First-principles data

| crystal | functional | remark | n-type SBH [eV] | p-type SBH [eV] |
|---|---|---|---|---|
| WRh3 on 6H-SiC(0001) | r2SCAN with HSE06 band edges | this method failed its lab check | 1.65 | 1.26 |